{"formula": "LaScOS2", "sg": "P4/nmm", "xc": "DFT-PBEsol", "cell volume per atom [Å³/atom]": 19.6}
{"formula": "La3PS2", "sg": "Immm", "xc": "r²SCAN+rVV10", "cell volume per atom [Å³/atom]": 26.1}